{"formula": "BeZn2S3", "sg": "P3m1", "case": "at a pressure of 1 GPa", "xc": "DFT-r2SCAN", "wavenumber of the lowest-lying optical phonon at the Brillouin zone centre (negative if imaginary) [cm⁻¹]": 67.39, "mean clamped-ion dielectric constant": 5.267, "directionally averaged long-wavelength refractive index": 2.295, "extraordinary minus ordinary refractive index": 0.022}
{"formula": "ScPtCu", "sg": "Cmcm", "xc": "DFT-r2SCAN", "bare Drude plasma energy [eV]": 4.71, "smallest principal value of unscreened ħω_p [eV]": 4.20, "lowest plasmon energy [eV]": 12.81, "−ε′/ε″ (633 nm)": 0.15, "solar absorptance of an opaque sample [%]": 36, "visible light transmittance of a 10 nm film [%]": 29}